Computed values

| formula | space group | system | method | result |
|---|---|---|---|---|
| P-3c1 Mg4Ta2O9(0001) on F-43m AlSb(111)A, fit 2 | - | - | r2SCAN+rVV10 | work of separation per unit area 1.13 J/m2; minimum interfacial distance 1.91 Å; interface dipole barrier -2.65 eV |
| ZnScInSe₃ | P2₁/m | - | r2SCAN with spin–orbit coupling | spin-splitting energy ΔE (VB) 0.00 meV; coefficient α of the SOC-induced valence-band spin splitting 0.00 eV Å; conduction band spin-splitting energy 0.00 meV; k-linear conduction-band spin-splitting coefficient 0.00 eV Å |
| C₁₄H₂₄N₂NiO₁₅P₄ | C2/c | +1% biaxial strain in the (001) plane | DFT-HSE06 | calculated band gap 4.05 eV |
| FeNi₂Pd₂Cu₃ | P4mm | - | r2SCAN-L | net magnetization 0.52 Bohr magnetons per atom |